Q: What does r²SCAN+rVV10 give for Ni₂P₂S₃Se₃ (R3)?
A: The volume of the unit cell (hexagonal axes, 30 atoms) is 597.4 Å³.

Task: estimate the DFT-PBEsol result for Nb₂CaBaO₆ (P4/mmm).
Answer: unit cell volume 130.9 Å³ and number of formula units Z 1

Q: What does r²SCAN+rVV10 give for RbP2N3S (C2/m)?
A: The unit cell volume is 485.5 Å³ and the number of atoms in the cell is 28.

Q: What does DFT-r2SCAN give for Al₂Ti₅ (C2/m)?
A: The conventional cell volume (Z = 2) is 233.9 Å³ and the volume per atom is 16.71 Å³.